Crystal & Symmetry & Functional & Remark & Result \\
\hline
trigonal Ti$_3$RuAl$_2$N$_2$ & P3m1 & DFT-r2SCAN & - & unit-cell volume 104.7 Å³; number of atoms in the cell 8 \\
cubic CaYIr$_4$ & F$\bar{4}$3m & PET-OMAD-S (machine-learned potential) & - & cell volume V (24 atoms) 419.3 Å³ \\
trigonal Pd$_2$Ga$_2$Ge & P$\bar{3}$m1 & HISS & - & cell volume (Z = 1) 81.84 Å³ \\
orthorhombic In$_6$AlAsSb$_6$ & Imm2 & PET-MAD-S 1.6 (machine-learned potential) & - & conventional cell volume 925.0 Å³; number of atoms in the cell 28 \\
fluorite HfH$_2$ & Fm$\bar{3}$m & DFT-PBE & - & volume of the conventional unit cell (12 atoms) 105.9 Å³; volume per atom 8.821 Å³ \\
tetragonal LaIrRhSnP & P4/nmm & DFT-PBEsol & - & unit cell volume (10 atoms) 184.3 Å³ \\
trigonal KSrBiBr$_6$ & P312 & DFT-HSE06 & - & unit cell volume 366.7 Å³; number of atoms in the cell 9; volume per atom 40.74 Å³ \\
cubic CsSrBr$_3$ & Pm$\bar{3}$m & DFT-PBE & - & unit cell volume 219.2 Å³; number of formula units Z 1; volume per atom 43.84 Å³ \\
VCrIr6 & P4/mmm & DFT-PBEsol & - & unit cell volume (Z = 1) 108.7 Å³ \\
orthorhombic Cu$_5$Al$_2$Ga & Fmmm & DFT-PBEsol & - & unit cell volume 398.4 Å³; number of atoms in the cell 32 \\
simple cubic As & - & rVV10 & - & unit-cell volume (1 atom) 21.28 Å³ \\
orthorhombic MoCu & Pmma & DFT-r2SCAN & - & volume of the conventional unit cell 54.43 Å³; number of atoms in the cell 4 \\
orthorhombic IrNi$_2$Au & Pmmm & SevenNet-0 (machine-learned potential) & - & conventional cell volume 53.74 Å³; number of atoms in the cell 4; volume per atom 13.43 Å³ \\
orthorhombic NbCo$_6$Cu$_5$ & Cmmm & HISS & doubtful: it relaxed to a cell whose proportions differ from the given one's by over 8% & volume of the conventional unit cell 307.9 Å³; number of atoms in the cell 24 \\
orthorhombic TiFePb & Cmcm & EAM (force field) & - & unit-cell volume 233.0 Å³; number of atoms in the cell 12 \\
monoclinic Mg$_2$Zn$_2$SeTe$_3$ & Cm & DFT-PBEsol & - & cell volume V 461.6 Å³; number of atoms in the cell 16 \\
hexagonal La$_2$Pd$_2$GeAs & P$\bar{6}$m2 & DFT-r2SCAN & - & cell volume (6 atoms) 137.0 Å³; volume per atom 22.84 Å³ \\
Sc3NiSi5 & Cmmm & DFT-r2SCAN & - & unit cell volume 591.1 Å³; number of formula units Z 4 \\
orthorhombic AuAg$_4$ & Immm & optPBE-vdW & - & volume of the conventional unit cell (10 atoms) 180.4 Å³; volume per atom 18.04 Å³ \\
tetragonal RbClF & I4/mmm & MS0 & - & cell volume V (Z = 4) 302.0 Å³ \\
monoclinic Ba$_5$In$_2$O$_2$ & C2/m & r2SCAN+rVV10 & - & cell volume V (Z = 2) 613.6 Å³ \\
spinel CdCr$_2$O$_4$ & - & DFT-r2SCAN & - & volume of the unit cell 637.8 Å³; number of atoms in the cell 56 \\
orthorhombic Ti$_2$ZrTaW$_4$Si$_4$ & Amm2 & DFT-r2SCAN & - & cell volume (24 atoms) 365.5 Å³ \\
fcc Ru & - & DFT-PBEsol & - & volume of the conventional unit cell 53.48 Å³; number of atoms in the cell 4; volume per atom 13.37 Å³ \\
GaZn2 & I4/mmm & PBE+D3 & - & cell volume V (6 atoms) 92.96 Å³ \\
tetragonal Hf$_2$AgZn$_2$ & P4/mbm & DFT-PBEsol & - & unit cell volume 173.8 Å³; number of atoms in the cell 10 \\
Sc3Rh2Pt & P4/mmm & r2SCAN+SOC & doubtful: the k-mesh, or the interpolation on it, may be too coarse & conventional cell volume 101.6 Å³; number of formula units Z 1; volume per atom 16.93 Å³ \\
orthorhombic Ga$_2$NSb & Pmc2$_1$ & DFT-PBEsol & - & volume of the conventional unit cell (Z = 2) 148.3 Å³ \\
Cd2STe & P4/mmm & CHGNet 0.3.0 (machine-learned potential) & - & volume of the conventional unit cell 102.0 Å³; number of formula units Z 1; volume per atom 25.49 Å³ \\
TaNbFe & Fmmm & SevenNet-0 (machine-learned potential) & - & unit-cell volume 376.0 Å³; number of formula units Z 8; volume per atom 15.67 Å³ \\
hexagonal NbCrPt$_6$ & P$\bar{6}$m2 & DFT-HSE06 & - & unit-cell volume 122.1 Å³; number of formula units Z 1 \\
cubic TaPtAl & F$\bar{4}$3m & optB88-vdW & - & unit cell volume 223.0 Å³; number of atoms in the cell 12 \\